First-principles data

With PBE, we obtain for TaW (Pm-3m, no. 221) a cell volume (Z = 1) of 34.06 Å³ and a volume per atom of 17.03 Å³.